{"formula": "Cs4Cl3Br", "sg": "Pmmm", "xc": "GGA-PBE", "unit cell volume [Å³]": 306.9, "number of formula units Z": 1}
{"formula": "Mo2(NH3)3Cl6", "sg": "Cm", "xc": "r2SCAN+rVV10", "unit cell volume (40 atoms) [Å³]": 563.6}
{"formula": "Ca2Pt3AgSi4", "sg": "P-4m2", "xc": "r²SCAN", "unit cell volume (10 atoms) [Å³]": 177.5}
{"formula": "In2Ga3P3Bi2", "sg": "R3m", "xc": "r2SCAN+SOC", "unit cell volume (hexagonal axes, 30 atoms) [Å³]": 807.8, "volume per atom [Å³]": 26.93}